Simulation summary

Compound, Symmetry, System, Functional, Remark, Result
CrSn2F11, Iba2, -, r²SCAN+U, -, saturation magnetic polarisation Js 0.21 T
BeGa2O4, Fd-3m, -, r²SCAN, -, calculated E_gap 4.82 eV
Sc3Pd2Cu, P-3m1, constrained to the Sc3Au2Cu lattice, PBEsol, -, K0 88 GPa
BeZn2Te3, P3m1, at 2 GPa, HSE06, without LO-TO splitting, top zone-centre optical mode 490 cm⁻¹
CaPd5AlGa, Cmcm, -, OFR2, -, N(E) within ~0.4 eV of EF 0.341 states/eV per atom
ordered WTe0.5S1.5, P-6m2, -, r²SCAN+rVV10 shifted to the HSE06 gap, -, calculated optical absorption onset relative to Eg 0.85 eV; absorption threshold for vertical transitions at α = 10 μm⁻¹ 1.73 eV; direct contribution to the absorption coefficient at 589 nm 18 per μm; η_max of an ideal 0.5 μm thick solar cell (direct transitions only) 1.6 %
TiPo, P63/mmc, -, r²SCAN, "One compound that might be among its lowest competing phases, Ti13Po24 (structure by analogy, space group P-1, with 37 atoms in its primitive cell), went uncalculated, so the energy above the hull may be too low", energy above the ground-state hull 142 meV atom⁻¹
Ni2PdPt, P4/mmm, -, r²SCAN with spin–orbit coupling, -, magnetocrystalline anisotropy constant -4.26 MJ/m³; net spin magnetization 0.57 T